Computed values

BiIn2SnSe4 (space group P2/m, monoclinic) | r2SCAN+rVV10 | λ at the reflectance dip: 410 nm | reflectance R(λ_dip): 51 %
BaAuGa3 (space group I4mm, tetragonal) | r²SCAN | λ at the reflectance dip: 480 nm | reflectance R(λ_dip): 51 %
Mg6Ag10Zn (space group P-31m, trigonal) | r²SCAN | λ at the reflectance dip: 520 nm | reflectance R(λ_dip): 73 %
MgNi6ZnN2 (space group Fm-3m, cubic) | r²SCAN | λ at the reflectance dip: 510 nm | reflectance R(λ_dip): 32 %
YRhPdSn (space group F-43m) | r²SCAN | λ at the reflectance dip: 400 nm | reflectance R(λ_dip): 33 %
PrOs2Si2 (space group I4/mmm, tetragonal) | r²SCAN | λ at the reflectance dip: 400 nm | reflectance R(λ_dip): 32 %
Ca3AuIn3Si2 (space group P-62m, hexagonal) | r²SCAN | λ at the reflectance dip: 670 nm | reflectance R(λ_dip): 53 %
Y4Ru3Pt (space group Pmmm) | r²SCAN | λ at the reflectance dip: 420 nm | reflectance R(λ_dip): 36 %
CaLa2YAs4 (space group P2/m, monoclinic) | r2SCAN+rVV10 | λ at the reflectance dip: 420 nm | reflectance R(λ_dip): 25 %
SrZn4Ga3 (space group P4/mmm) | r²SCAN | λ at the reflectance dip: 580 nm | reflectance R(λ_dip): 50 %
Hf4ZnAlC2 (space group P-6m2, hexagonal) | r²SCAN | λ at the reflectance dip: 490 nm | reflectance R(λ_dip): 37 %
ScPd2In2 (space group R-3m, rhombohedral) | r²SCAN | λ at the reflectance dip: 460 nm | reflectance R(λ_dip): 42 %
Sc2MgRu (space group P4/mmm, tetragonal) | r²SCAN | λ at the reflectance dip: 390 nm | reflectance R(λ_dip): 42 %
Ba3Au2Al3 (space group Cmcm, orthorhombic) | r²SCAN | λ at the reflectance dip: 600 nm | reflectance R(λ_dip): 42 %
YScPtAg (space group P4mm, tetragonal) | r²SCAN | λ at the reflectance dip: 410 nm | reflectance R(λ_dip): 24 %
LiTeI4 (space group Cccm, orthorhombic) | r2SCAN+rVV10 | λ at the reflectance dip: 430 nm | reflectance R(λ_dip): 36 %
V3MoMn4 (space group Pmmm, orthorhombic) | r²SCAN | λ at the reflectance dip: 620 nm | reflectance R(λ_dip): 47 %
Mg2Pd4GaSn (space group R-3m) | r²SCAN | λ at the reflectance dip: 460 nm | reflectance R(λ_dip): 20 %
La2YBi3 (space group P-3m1, trigonal) | r2SCAN+rVV10 | λ at the reflectance dip: 630 nm | reflectance R(λ_dip): 39 %
TiMoGe4 (space group C2/m, monoclinic) | r²SCAN | λ at the reflectance dip: 540 nm | reflectance R(λ_dip): 52 %
Ta3Sn (space group Pm-3n) | r²SCAN | λ at the reflectance dip: 400 nm | reflectance R(λ_dip): 47 %
SrAg2Sn2 (space group I4/mmm, tetragonal) | r²SCAN | λ at the reflectance dip: 690 nm | reflectance R(λ_dip): 35 %
RhIr2Sn4 (space group C2/m, monoclinic) | r²SCAN | λ at the reflectance dip: 420 nm | reflectance R(λ_dip): 42 %
CrPd3H (space group Pm-3m, cubic) | r²SCAN | λ at the reflectance dip: 450 nm | reflectance R(λ_dip): 42 %